DFT results

When tetragonal ordered SnPbSe0.5S1.5 (P4/mmm) is calculated with LDA, the conventional cell volume (8 atoms) is 195.7 Å³ and the volume per atom is 24.46 Å³.
When BiCoAsO6 (P1) is calculated with r2SCAN+U, the volume of the conventional unit cell is 110.8 Å³, the number of formula units Z is 1 and the volume per atom is 12.31 Å³.
When rhombohedral Ir4Bi4TeSe3 (R3) is calculated with PET-OMAD-S (machine-learned potential), the unit cell volume (hexagonal axes) is 772.3 Å³ and the number of formula units Z is 3.
We ran r²SCAN on Cu2ZrSn (P63/mmc) and found that its conventional cell volume (8 atoms) is 134.6 Å³.